Computed values

Q: What does HSE give for K2NaIrBr6 (R-3)?
A: The computed least direct gap is 2.87 eV, the computed band gap with spin-orbit coupling is 2.73 eV and the computed least direct gap with spin-orbit coupling is 2.73 eV.

Q: What does r2SCAN+rVV10 give for rhombohedral HgTaS2 (R-3m, no. 166)?
A: The electrons per atom (filled shells, Hg 5d) is 10, the band centre from the Fermi level (filled shells, Hg 5d) is -5.90 eV, the electrons per atom (filled shells, Ta 5d) is 3.8, the electrons per atom (filled shells, S 3p) is 4.5 and the band centre from the Fermi level (filled shells, S 3p) is -4.26 eV.